First-principles data

Within r2SCAN, Na2GeTeO6 [P-31c] is found to have an electron Frohlich coupling of 1.92, an electron polaron binding of 135 meV, an electron polaron mass of 0.68 m_e and a mean longitudinal polar phonon of 69 meV. Mg3As2 [Ia-3] was studied in r2SCAN, where its electron Frohlich coupling equals 0.599, its electron polaron binding equals 23 meV, its electron polaron mass equals 0.35 m_e, its hole Frohlich coupling equals 1.15, its hole polaron binding equals 44 meV and its hole polaron mass equals 1.7 m_e. AgGaGeS4 [I-4] was studied in r2SCAN, where its electron Frohlich coupling equals 0.673, its electron polaron binding equals 23 meV, its electron polaron mass equals 0.35 m_e, its hole Frohlich coupling equals 1.57, its hole polaron binding equals 53 meV and its hole polaron mass equals 2.1 m_e. Within r2SCAN+rVV10 and r2SCAN, Tl2Hg2PdCl8 [C2/m] is found to have an electron Frohlich coupling of 8.19 and a mean longitudinal polar phonon of 14 meV. Within r2SCAN, BiMg2AlO6 [R3] is found to have an electron Frohlich coupling of 1.37, an electron polaron binding of 108 meV, an electron polaron mass of 0.59 m_e, a hole Frohlich coupling of 4.24, a hole polaron binding of 352 meV and a mean longitudinal polar phonon of 78 meV. Within r2SCAN, ZnGaPS [R3m] is found to have an electron Frohlich coupling of 0.403, an electron polaron binding of 18 meV, an electron polaron mass of 0.36 m_e, a hole Frohlich coupling of 0.478, a hole polaron binding of 21 meV and a hole polaron mass of 0.49 m_e. Within r2SCAN, Li2SrSiO4 [P3121] is found to have an electron Frohlich coupling of 2.73, an electron polaron binding of 187 meV, an electron polaron mass of 1.1 m_e, a hole Frohlich coupling of 7.01 and a mean longitudinal polar phonon of 66 meV. Within r2SCAN, CaGa2O4 [P21/c] is found to have an electron Frohlich coupling of 2.17, an electron polaron binding of 122 meV, an electron polaron mass of 0.58 m_e and a mean longitudinal polar phonon of 55 meV. ZnIn2TiO6 [R3] was studied in r2SCAN, where its electron Frohlich coupling equals 1.48, its electron polaron binding equals 100 meV, its electron polaron mass equals 0.52 m_e and its mean longitudinal polar phonon equals 67 meV. Within r2SCAN, Cu2AlBS4 [I-4] is found to have an electron Frohlich coupling of 0.328, an electron polaron binding of 19 meV, an electron polaron mass of 0.50 m_e, a hole Frohlich coupling of 0.539, a hole polaron binding of 31 meV and a mean longitudinal polar phonon of 58 meV. Within r2SCAN, Sr3WO6 [C2/m] is found to have an electron Frohlich coupling of 3.68, an electron polaron binding of 223 meV, an electron polaron mass of 2.8 m_e, a hole Frohlich coupling of 5.75 and a mean longitudinal polar phonon of 57 meV. BaTe2F10 [C2/c] was studied in r2SCAN+rVV10 and r2SCAN, where its electron Frohlich coupling equals 5.73, its hole Frohlich coupling equals 8.96 and its mean longitudinal polar phonon equals 41 meV. Within r2SCAN, SrAl2O(BO3)2 [R32] is found to have an electron Frohlich coupling of 2.80, an electron polaron binding of 178 meV, an electron polaron mass of 0.96 m_e and a mean longitudinal polar phonon of 61 meV. Within r2SCAN+rVV10 and r2SCAN, Ag2ScAlTe4 [I-4] is found to have an electron Frohlich coupling of 0.588, an electron polaron binding of 15 meV, an electron polaron mass of 0.82 m_e and a mean longitudinal polar phonon of 26 meV.